tetragonal Ga3Ni4Ca2Ge in No. 115; DFT (r2SCAN); formation energy -0.46 eV/atom
rhombohedral RhDySr3O6 in No. 167; DFT (r2SCAN); mean phonon frequency (Sr) 145 cm-1; mean phonon frequency (Dy) 155 cm-1; mean phonon frequency (Rh) 251 cm-1; mean phonon frequency (O) 389 cm-1